DFT results

When TaGa₂Ge₂ (P4mm, #99) is calculated with r²SCAN, the magnetic moment is 0.00 μB/formula unit.
When Heusler TiCo₂Al (Fm3̄m, #225) is calculated with PBEsol+SOC, the magnetic moment is 0.98 μB/formula unit.
When V₂MoN₃ (R3̄m, #166) is calculated with PBE, the magnetic moment is 0.00 μB/formula unit.
We ran HSE06 on BiScIrO₆ (R3, #146) and found that its magnetic moment is 0.00 μB/formula unit.
When Rb2CrH5 (P4/mmm) is calculated with HISS (remark: not the ground state), the magnetic moment is 3.00 μB/formula unit.
We ran r2SCAN+rVV10 on SrMn₃O₄ (Cmmm, #65) (remark: another spin order may be lower) and found that its magnetic moment is 11.44 μB/formula unit.
We ran r²SCAN on Cu3Nb(PO4)4 (Pm) and found that its magnetic moment is 0.00 μB/formula unit.
When K₃Ba₂N (P3̄m1, #164) is calculated with r²SCAN, the magnetic moment is 0.00 μB/formula unit.
We ran r2SCAN+rVV10 on Rb3CuSi4 (Pmmn) and found that its magnetic moment is 0.00 μB/formula unit.
We ran r²SCAN on MgCr₄Se₈ (F4̄3m, #216) and found that its magnetic moment is 10.00 μB/formula unit.
When Ta2WFe (P4/mmm) is calculated with PBEsol, the magnetic moment is 0.68 μB/formula unit.
When LiCo₂BS₄ (I4̄, #82) is calculated with r²SCAN, the magnetic moment is 0.00 μB/formula unit.
We ran r2SCAN+U on CsMn₄O₈ (C2/m, #12) and found that its magnetic moment is 5.00 μB/formula unit.
When Ta3C2S (R3m) is calculated with r²SCAN, the magnetic moment is 0.00 μB/formula unit.
We ran HSEsol on vanadium monoxide (Pmmn, #59) and found that its magnetic moment is 0.00 μB/formula unit.
We ran r²SCAN on Cr₄HfTe₅ (P6̄m2, #187) and found that its magnetic moment is 16.03 μB/formula unit.
We ran r2SCAN+rVV10 on ZnCr₂O₂Cl₄ (C2/m, #12) (remark: the magnetic order is undecided) and found that its magnetic moment is 6.00 μB/formula unit.
We ran HSE06 on BaB2C8 (Amm2) and found that its magnetic moment is 0.00 μB/formula unit.
We ran r2SCANh on Zn₈NiTa₁₅N₃₂ (C2, #5) and found that its magnetic moment is 0.00 μB/formula unit.
We ran HSE06 on potassium hexafluorophosphate (R3̄, #148) and found that its magnetic moment is 0.00 μB/formula unit.
We ran LAK on RbZn4P3 (P4/mmm) and found that its magnetic moment is 0.00 μB/formula unit.
We ran r²SCAN on PtCo5Pd2 (P3m1) (remark: another spin order may be lower) and found that its magnetic moment is 9.94 μB/formula unit.
We ran PBEsol on CrTe (Fm-3m) and found that its magnetic moment is 3.95 μB/formula unit.
When Co₄InGe (P6̄m2, #187) is calculated with PBE (remark: another spin order may be lower), the magnetic moment is 3.84 μB/formula unit.
When Rb₂MoCl₂F₄ (C2/m, #12) is calculated with r2SCAN+U, the magnetic moment is 0.00 μB/formula unit.
We ran r²SCAN on IrCo₂NiAl₄ (Pmmm, #47) (remark: another spin order may be lower) and found that its magnetic moment is 1.27 μB/formula unit.
We ran PBEsol on Na₂Tl₄PbBi (I4/mmm, #139) and found that its magnetic moment is 0.00 μB/formula unit.
We ran r2SCAN+rVV10 on HfTi₂O (Cmmm, #65) and found that its magnetic moment is 0.00 μB/formula unit.
When Bi₂GeTe₄ (R3̄m, #166) is calculated with r2SCAN+D4, the magnetic moment is 0.00 μB/formula unit.
When Ti2GeTe2 (P-3c1) is calculated with r2SCAN+D4, the magnetic moment is 0.00 μB/formula unit.
We ran AM05 on Sc₃FeO (Pm3̄m, #221) (remark: another spin order may be lower) and found that its magnetic moment is 1.20 μB/formula unit.
We ran r2SCAN+rVV10 on Ga2CrS4 (C2/m) and found that its magnetic moment is 0.00 μB/formula unit.